{"compound": "CaGaO", "space_group": "#129", "method": "r2SCAN+D3(BJ)", "remark": "doubtful", "N(E) within ~0.2 eV of E_F [states/eV per atom]": 0.216}